First-principles data

RuO4 (C2/c), 3 GPa by HSE06+D3 -> distance from O to its farthest first-shell neighbor 1.668 Å, (V − V0)/V0 -15.91 %